Computed values

## monoclinic La2TiVO6 (space group P21/c), (211) face
DFT-r2SCAN results
workfunction: 2.92 eV

## trigonal SrCaCu2As2 (space group P-3m1), (0001) face, terminated by a half-occupied layer of Sr, with CuAs beneath
DFT-r2SCAN results
remark: The ionisation energy lies outside the usual range, so it may be wrong
workfunction: 2.13 eV

## triclinic Ni8GeSi7 (space group P-1), (02-1) face, no spin
DFT-r2SCAN results
workfunction: 4.94 eV

## V3GeC (space group Cmcm), (010) surface, ending in Ge over 2 V
DFT-r2SCAN results
workfunction: 4.58 eV

## monoclinic Y4In2O (space group P21/m), (010) face, Y2In2O-terminated, with 2 Y beneath
DFT-r2SCAN results
workfunction: 3.60 eV

## Na2Pd3O4 (space group Immm), (011) surface, ending in half a plane of Pd over O
DFT-r2SCAN results
workfunction: 4.25 eV

## hexagonal Lu5Si3N (space group P63/mcm), (0001) face
DFT-r2SCAN results
workfunction: 2.87 eV

## Mn3InC (space group Pm-3m), (110) surface, ending in MnInC over 2 Mn
DFT-r2SCAN results
workfunction: 4.39 eV

## MnP-type PdSi (space group Pnma), (111) surface
r2SCAN+rVV10 results
workfunction: 4.84 eV

## YbPdZn, thin (001)-oriented layer, about 8 Å thick
DFT-PBEsol results
workfunction: 2.86 eV

## Sr2Pd2Ga, thin (100)-oriented layer, about 10 Å thick (on the ordered crystal's own axes), with Ca for the outermost Sr
DFT-HSE06 results
workfunction: 3.16 eV

## rhombohedral Cu2Sb3 (space group R-3c), (10-11) face, 11.2 Å film
DFT (LDA) results
workfunction: 4.56 eV